Crystal, Space group, Method, Result
YSc₂N₃, C2/m, MACE-MPA-0+D3(BJ) (machine-learned potential), unit cell volume (24 atoms) 296.6 Å³
SrLa₂Al₂O₇, Cmcm, r2SCAN meta-GGA, unit cell volume 572.6 Å³; number of atoms in the cell 48; volume per atom 11.93 Å³
Ca₂AsH, P4/nmm, HSE06 hybrid DFT, volume of the unit cell (8 atoms) 160.2 Å³; volume per atom 20.03 Å³
ZnGaNO, Pmc21, DFT-LDA, unit cell volume 90.66 Å³; number of atoms in the cell 8; volume per atom 11.33 Å³
Sr₂CrNpO₆, C2/m, r²SCAN+U, volume of the conventional unit cell (20 atoms) 268.8 Å³
Na₂CeVCl₈, P2/m, r²SCAN+U+rVV10, volume of the conventional unit cell (Z = 1) 305.5 Å³
Sn2Si3, Imm2, GFN1-xTB (tight binding), volume of the unit cell 514.2 Å³; number of formula units Z 4
Ba₅Mg, Cmmm, DFT (PBEsol), unit cell volume 606.2 Å³; number of atoms in the cell 12